Simulation summary

CaSn2Se3 (space group P-3m1) was studied in HSE06, where its computed direct band gap equals 0.66 eV, its bandgap calculated with spin–orbit coupling (SOC) equals 0.60 eV and its computed minimum direct band gap with spin-orbit coupling equals 0.60 eV.
Fr2NaAmF6 (space group Fm-3m, no. 225) was studied in HSE06, where its computed direct band gap equals 3.65 eV.
Within HSE06, KNaCaSiS4 (space group P21) is found to have a computed direct band gap of 4.17 eV, a mass density of 2.20 g/cm3 and a signed distance to the hull of all other phases (positive above) of 42 meV per atom.
MgBe2Te3 (space group Cc, no. 9) was studied in HSE06, where its computed direct band gap equals 3.09 eV, its mass density equals 4.58 g/cm3 and its signed distance to the hull of all other phases (positive above) equals 47 meV per atom.
Within HSE06, Mn3Cr5O16 (space group Cm, no. 8) is found to have a computed direct band gap of 1.33 eV.
Within r²SCAN, KSF5 (space group Cc, no. 9) is found to have a computed direct band gap of 6.10 eV.